formula, space group, method, net moment per formula unit [μB]
KHgSb, P6₃/mmc, r2SCAN+rVV10, 0.00
AgCdGaTe3, C2221, r²SCAN, 0.00